First-principles data

At the r²SCAN+U shifted to the HSE06 gap level, triclinic Ca₂MnCrO₆ in P1̄, triclinic shows a calculated onset energy in excess of the band gap Eg of 0.09 eV, a photon energy at which the direct absorption coefficient reaches 10 μm⁻¹ of 2.23 eV, an α_direct at λ = 589 nm of 3.8 per μm and an ideal solar cell efficiency η (thickness L = 0.5 μm, direct absorption) of 20.1 %.
At the r²SCAN level, monoclinic SnIrSe in P2₁/c, monoclinic shows an averaged Sn self-IFC of 168 N/m, an averaged Ir self-IFC of 255 N/m and an averaged Se self-IFC of 191 N/m.
According to r²SCAN, orthorhombic LaNiAl₂ in Cmcm, orthorhombic has a formation energy of -0.6 eV/atom.
At the HSE06 level, tetragonal CoNiAl₂ in P4/mmm, tetragonal shows a volume of 11 A^3/atom.
According to rev-vdW-DF2, monoclinic Zr₃TiTe₈ in C2/m, monoclinic has a volume of 29 A^3/atom.
At the r²SCAN+rVV10 with HSE06 band edges level, P-3m1 Sm2O2S(0001) on P63/mmc WSe2(0001) (remark: 4f levels left out) shows an Ev(Sm₂O₂S) - Ev(WSe₂) of -0.956 eV and an Ec(Sm₂O₂S) - Ec(WSe₂) of 1.56 eV.
At the r²SCAN level, monoclinic Mg₃Ag₂Au₄ in C2/c, monoclinic shows an Ag 4d contribution to N(EF) in states per eV per Ag atom of 0.038 and an Au 5d contribution to N(EF) in states per eV per Au atom of 0.054.
According to r²SCAN, orthorhombic Au₄GaSn₅ in Immm, orthorhombic has an average net Bader charge per Au atom of -0.93 e, an average net Bader charge per Ga atom of 0.58 e and an average net Bader charge per Sn atom of 0.63 e.